Simulation summary

- monoclinic GaIn2AsPSb (space group #8): PET-MAD-S 1.6 (machine-learned potential) (remark: without LO-TO splitting) highest optical phonon frequency at Γ 335 1/cm